First-principles data

crystal	space group	method	result
Cs2Sc4O7	C2/m	r²SCAN+rVV10	unit cell volume (26 atoms) 392.6 Å³
Ba2VSe4	P21/m	PBEsol	unit cell volume (Z = 2) 403.7 Å³
BeHf2O4	I4/mmm	PBEsol	unit cell volume (14 atoms) 130.5 Å³
titanite-type CaGe₂O₅	C2/c	rigid-ion Morse (force field)	unit cell volume (Z = 4) 378.2 Å³
monoclinic Rb₂CdPuS₄	P2/m	r²SCAN+rVV10	unit cell volume (8 atoms) 212.1 Å³
wurtzite silver(I) iodide	-	GFN1-xTB (tight binding)	unit cell volume 143.9 Å³; number of formula units Z 2
monoclinic Cd(C₅H₃O₂N₂)(N₃)	P2₁/c	r²SCAN+D4	unit cell volume (Z = 4) 750.7 Å³
tetragonal Al₂GeO	I-42d	r²SCAN+rVV10	unit cell volume (16 atoms) 249.9 Å³
orthorhombic Gd₂Cu₂O₅	Pbam	r2SCAN	unit cell volume 420.8 Å³; number of formula units Z 4; volume per atom 11.69 Å³
cubic AgInSn	F-43m	HSE06	unit cell volume (Z = 4) 298.4 Å³; volume per atom 24.87 Å³
Cu3Ge	P63/mmc	r2SCAN	unit cell volume 99.04 Å³; number of formula units Z 2
monoclinic magnesium iodate	P2₁	r²SCAN+rVV10	unit cell volume 257.0 Å³; number of formula units Z 2
rhombohedral MgTiH₆	R-3m	PBE	unit cell volume (hexagonal axes, Z = 3) 146.6 Å³
orthorhombic VWCuPt	Pmmm	r2SCAN	unit cell volume 55.31 Å³; number of formula units Z 1
tetragonal BaRe₂Os₂B₄	P-4	r2SCAN	unit cell volume 241.2 Å³; number of formula units Z 2
tetragonal Pd₂CuAu	P4/mmm	r2SCAN	unit cell volume 58.80 Å³; number of formula units Z 1